First-principles data

Formula & Symmetry & Method & Remark & Ge4Si–Ge4Sn mixing energy (C2/m endmembers as reference) [meV atom⁻¹] \\
\hline
ordered Ge0.8Sn0.1Si0.1 & Cm & HISS & doubtful: it includes the strain energy of another functional's geometry & 8.840 \\